Computed values

MnNi2Ir6 (P-1) | DFT (r2SCAN) | Mn-site Vzz: 1.10 ×10²¹ V/m² | Mn quadrupolar asymmetry parameter ηQ: 0.78 | magnitude of the Mn quadrupole coupling constant: 8.81 MHz | frequency of the uppermost Mn NQR line: 2.42 MHz